First-principles data

Crystal; Space group; Theory; Unit cell volume [Å³]; Number of atoms in the cell; Volume per atom [Å³]
InGaAlP3; P3m1; DFT-PBEsol; 131.5; 6; 21.92